With r2SCAN+U, we obtain for potassium cobalt oxide (K₃CoO₄) (I4̄3m, no. 217) a conventional cell volume (16 atoms) of 272.6 Å³.
Calculations on bismuth sulfide (BiS₂) (P3̄m1, no. 164) with r2SCAN+D4 (remark: doubtful: it relaxed to a cell whose proportions differ from the given one's by over 8%) yield a conventional cell volume (Z = 1) of 73.53 Å³.
Calculations on TlPtPO6 (P312) with DFT-r2SCAN yield a conventional cell volume (Z = 1) of 99.26 Å³.
With DFT-PBE, we obtain for the Nb-W compound NbW (R3̄m, no. 166) a conventional cell volume (hexagonal axes) of 104.8 Å³, a number of atoms in the cell of 6 and a volume per atom of 17.46 Å³.
Calculations on Sr4Au2O (P21/m) with DFT-r2SCAN yield a conventional cell volume of 446.6 Å³ and a number of atoms in the cell of 14.
Calculations on SrLa2PuAs4 (P2/m) with r2SCAN+rVV10 yield a conventional cell volume of 228.5 Å³ and a number of formula units Z of 1.
Calculations on CH₃GeNO (Pnma, no. 62) with PET-OMat-S+D3(BJ) (machine-learned potential) yield a conventional cell volume (28 atoms) of 365.5 Å³ and a volume per atom of 13.06 Å³.
With r2SCAN+rVV10, we obtain for mercury cadmium oxide (Hg₂CdO₃) (Ama2, no. 40) a conventional cell volume of 368.6 Å³ and a number of formula units Z of 4.
With r2SCAN+rVV10, we obtain for CsAgSiTe3 (C2/m) a conventional cell volume (Z = 4) of 883.4 Å³.
With r2SCAN+D3(BJ)-ATM, we obtain for rhombohedral KNbO₃ a conventional cell volume (hexagonal axes) of 193.5 Å³ and a number of atoms in the cell of 15.
Calculations on barium gold zinc arsenide (Ba₃Au₂Zn₂As₄) (P3̄m1, no. 164) with MACE-MPA-0 (machine-learned potential) yield a conventional cell volume of 294.8 Å³, a number of formula units Z of 1 and a volume per atom of 26.80 Å³.
Calculations on SnGe₂C₃ (Imm2, no. 44) with PET-MAD-S 1.6 (machine-learned potential) yield a conventional cell volume of 158.9 Å³ and a number of formula units Z of 2.